Computed values

formula & space group & method & result \\
\hline
LaAu$_{4}$Al$_{4}$ & P4$_{2}$/nmc, #137 & DFT (r2SCAN) & mean Bader charge (La) 1.64 e; mean Bader charge (Au) -2.11 e; mean Bader charge (Al) 1.70 e \\
CaB$_{2}$C$_{6}$ & Fmm2, #42 & DFT (r2SCAN) & mean Bader charge (Ca) 1.54 e; mean Bader charge (B) 1.99 e; mean Bader charge (C) -0.92 e \\
Ca$_{9}$Fe$_{2}$N$_{8}$ & C2/m, #12 & DFT (r2SCAN) & mean Bader charge (Ca) 1.40 e; mean Bader charge (Fe) 0.81 e; mean Bader charge (N) -1.71 e \\
SrAuSi$_{2}$ & P2$_{1}$/m, #11 & DFT (r2SCAN) & mean Bader charge (Sr) 1.39 e; mean Bader charge (Au) -1.03 e; mean Bader charge (Si) -0.18 e \\